InAlAsSb (Pm) by DFT-r2SCAN -> unit cell volume (8 atoms) 229.7 Å³
FeSi-type RhSn by DFT-r2SCAN -> unit cell volume (8 atoms) 136.9 Å³, volume per atom 17.11 Å³
GePb10C (P3m1) by DFT-r2SCAN -> unit cell volume 434.8 Å³, number of atoms in the cell 12
CaCrO4 (I4_1/amd) by DFT-r2SCAN -> unit cell volume (24 atoms) 326.9 Å³
NiZn2 (P-3) by DFT-r2SCAN -> unit cell volume (Z = 3) 110.7 Å³
Ni5Al3 (Cmmm) by DFT-r2SCAN -> unit cell volume 181.7 Å³, number of atoms in the cell 16
inverse perovskite Sc3AlC by DFT-r2SCAN -> unit cell volume (5 atoms) 91.27 Å³, volume per atom 18.25 Å³
FeBi6O12 (R-3) by DFT-r2SCAN -> unit cell volume (hexagonal axes) 824.9 Å³, number of atoms in the cell 57
Ir3Se2Br5 (P-1) by r2SCAN+D4 -> unit cell volume (20 atoms) 492.6 Å³
AgMnF4 (P2_1/c) by DFT-r2SCAN -> unit cell volume (12 atoms) 156.0 Å³, volume per atom 13.00 Å³
Sr2TiZrO6 (I4/m) by DFT-PBE -> unit cell volume 263.3 Å³, number of atoms in the cell 20
Sr2NbTiO6 (I4/m) by MACE-MPA-0 (machine-learned potential) -> unit cell volume 258.2 Å³, number of atoms in the cell 20, volume per atom 12.91 Å³